monoclinic Ag3AuCu2Sn2 (Pm, monoclinic) by PW91 → unit cell volume 143.5 Å³, number of formula units Z 1
LiFeO2 (C2/m) by DFT (PBEsol) → unit cell volume (Z = 2) 67.82 Å³, volume per atom 8.477 Å³
rhombohedral LiSeTeY (R3m, rhombohedral) by DFT-LDA → unit cell volume (hexagonal axes) 290.3 Å³, number of atoms in the cell 12
trigonal Cl3CuNa2 (P-3m1, trigonal) by PET-OMAD-S (machine-learned potential) → unit cell volume (6 atoms) 116.8 Å³
orthorhombic AlCdF6Na (Pnma, orthorhombic) by DFT (r2SCAN) → unit cell volume 449.3 Å³, number of formula units Z 4
NaCr5Se8 (C2/m) by DFT (r2SCAN) → unit cell volume (28 atoms) 602.0 Å³
Zr3S2Se4 (P-3m1) by r²SCAN+rVV10 → unit cell volume (Z = 1) 222.0 Å³
trigonal Mo2SSe3 (P3m1, trigonal) by GFN1-xTB (tight binding) (remark: doubtful: it relaxed to a cell whose proportions differ from the given one's by over 8%) → unit cell volume 117.7 Å³, number of formula units Z 1
trigonal PtS10Sn2Ti2 (P-3m1, trigonal) by r²SCAN+rVV10 → unit cell volume (Z = 1) 312.0 Å³, volume per atom 20.80 Å³
LiBaF3 (Pm-3m) by DFT (PBEsol) → unit cell volume (Z = 1) 61.86 Å³
tetragonal Ru2Si2Sr (I4/mmm, tetragonal) by hybrid DFT (HSE06) → unit cell volume (10 atoms) 182.5 Å³
Al2GaPSb2 (I-4m2) by DFT (PBEsol) → unit cell volume (12 atoms) 309.1 Å³
orthorhombic La2Sb3V5 (Amm2, orthorhombic) by r²SCAN+rVV10 → unit cell volume 916.0 Å³, number of formula units Z 4
cubic ErHOSe (P2_13, cubic) by r²SCAN+rVV10 → unit cell volume (16 atoms) 240.2 Å³, volume per atom 15.01 Å³
orthorhombic B5Fe4Li2 (Fmmm, orthorhombic) by DFT (PBEsol) → unit cell volume 393.4 Å³, number of formula units Z 4, volume per atom 8.940 Å³
orthorhombic Ca2O4Pt (Cmmm, orthorhombic) by SG4 → unit cell volume 200.5 Å³, number of atoms in the cell 14, volume per atom 14.32 Å³